DFT results

Task: estimate the r2SCAN result for SrIn3 in P63/mmc.
Answer: electric field gradient Vzz at Sr -0.47 ×10²¹ V/m², Sr quadrupolar asymmetry parameter ηQ 0.00, magnitude of CQ(Sr) 3.47 MHz, highest NQR transition frequency for Sr 0.578 MHz, electric field gradient Vzz at In 2.49 ×10²¹ V/m² and In quadrupolar asymmetry parameter ηQ 0.64

Task: estimate the r²SCAN+rVV10 result for TlTaSe3 in Pnma.
Answer: bulk elastic modulus 36 GPa

Q: What does r2SCAN give for Zn3Cu in P63/mmc?
A: The elastic shear modulus is 57.4 GPa, the Young's modulus E is 148 GPa, the Poisson ratio is 0.29, the density is 8.22 g/cm3, the incompressibility K is 116 GPa and the Ranganathan–Ostoja-Starzewski anisotropy index is 0.10.

Task: estimate the PBEsol result for Co3Hf2Si in P63/mmc.
Answer: c33 379.2 GPa, c44 62.82 GPa, Poisson's ratio from the Hill-averaged bulk and shear moduli 0.295, polycrystalline longitudinal sound velocity 5.398 km/s, polycrystalline transverse sound velocity 2.910 km/s and Debye temperature derived from elastic moduli 409.3 K